Simulation summary

CsHoGeSe3 [P21/m] was studied in r2SCAN+rVV10, where its cell volume equals 382.2 Å³ and its number of formula units Z equals 2. Within HSE, KB2AsO6 [Cc] is found to have a cell volume (Z = 4) of 437.6 Å³ and a volume per atom of 10.94 Å³. Within rev-vdW-DF2, HfSnPtS6 [P-31m] is found to have a cell volume of 392.0 Å³ and a number of atoms in the cell of 18. Within r²SCAN, BaMgF4 [Cmcm] is found to have a cell volume of 340.8 Å³, a number of atoms in the cell of 24 and a volume per atom of 14.20 Å³. HgP2 [Pna21] was studied in r2SCAN+rVV10, where its cell volume (Z = 4) equals 272.8 Å³ and its volume per atom equals 22.73 Å³. Within r2SCAN+rVV10, α-SnO is found to have a cell volume of 68.64 Å³ and a number of formula units Z of 2. HfAuAl [P63/mmc] was studied in r²SCAN, where its cell volume equals 107.0 Å³ and its number of atoms in the cell equals 6. Within GGA-PBE, CuAlSiSe4 [I-4] is found to have a cell volume of 326.1 Å³ and a number of atoms in the cell of 14. Within vdW-DF-C09, Re2S3Se [Pm] is found to have a cell volume of 107.3 Å³ and a number of formula units Z of 1. Within r²SCAN, BaZn4O5 [Pmn21] is found to have a cell volume of 1054 Å³ and a number of formula units Z of 8. HfAlB4 [P6/mmm] was studied in r²SCAN, where its cell volume equals 55.20 Å³ and its number of formula units Z equals 1. Within MACE-MPA-0 (machine-learned potential), HfTa8AlC6 [P-6m2] is found to have a cell volume (16 atoms) of 209.3 Å³ and a volume per atom of 13.08 Å³. Within PET-MAD-S 1.6+D3(BJ) (machine-learned potential), In2GaAlP4 [Pmm2] is found to have a cell volume of 180.7 Å³, a number of formula units Z of 1 and a volume per atom of 22.59 Å³. Within PET-OMAD-S+D3(BJ) (machine-learned potential), ordered CuGa0.5Al0.5Te2 [I-4] is found to have a cell volume of 415.7 Å³ and a number of atoms in the cell of 16. Within vdW-DF3-opt2, Li5PTe [P4/mmm] is found to have a cell volume of 118.5 Å³ and a number of formula units Z of 1. CdI2-type GeI2 [P-3m1] was studied in r2SCAN+rVV10, where its cell volume equals 106.5 Å³, its number of atoms in the cell equals 3 and its volume per atom equals 35.50 Å³. Within GGA-PBEsol, Li2AuCl3 [P-3m1] is found to have a cell volume (6 atoms) of 107.9 Å³. TeP2O6F2 [P-3] was studied in SevenNet-l3i5+D3(BJ) (machine-learned potential), where its cell volume (Z = 1) equals 158.1 Å³ and its volume per atom equals 14.37 Å³. Within GAM, ordered In0.6Al0.4P0.4As0.6 [R3m] is found to have a cell volume (hexagonal axes) of 786.1 Å³ and a number of atoms in the cell of 30. Within HSE, MgSc2O4 [Imma] is found to have a cell volume of 328.9 Å³, a number of formula units Z of 4 and a volume per atom of 11.74 Å³. Within GGA-PBE, VMoCo2Si2 [P-4m2] is found to have a cell volume (Z = 1) of 82.41 Å³. TiGe2O6 [C2/c] was studied in r²SCAN, where its cell volume equals 525.6 Å³ and its number of formula units Z equals 4. L10 VRh was studied in GGA-PBEsol, where its cell volume equals 26.38 Å³ and its number of formula units Z equals 1. V [Im-3m] was studied in PET-MAD-S 1.6 (machine-learned potential), where its cell volume (2 atoms) equals 26.94 Å³. MoAlB4 [P-3m1] was studied in r²SCAN, where its cell volume equals 109.6 Å³ and its number of atoms in the cell equals 12. Within PET-MAD-S 1.6 (machine-learned potential), Rh2PdSb [I4/mmm] is found to have a cell volume (8 atoms) of 123.5 Å³ and a volume per atom of 15.44 Å³. Within r²SCAN, Y2ScSbO7 [Imma] is found to have a cell volume of 554.0 Å³, a number of formula units Z of 4 and a volume per atom of 12.59 Å³. Within r²SCAN, Rh3PdGa4 [Pmmm] is found to have a cell volume (8 atoms) of 110.4 Å³. Within r²SCAN, La2Ga4Al3 [Cmce] is found to have a cell volume (36 atoms) of 748.1 Å³ and a volume per atom of 20.78 Å³. Within r²SCAN, In2PAs [C2/m] is found to have a cell volume of 174.9 Å³ and a number of formula units Z of 2. Within r²SCAN, MoIr7 [Fm-3m] is found to have a cell volume (32 atoms) of 457.3 Å³. trirutile-type NiTa2O6 was studied in r2SCAN+rVV10, where its cell volume equals 201.4 Å³ and its number of atoms in the cell equals 18.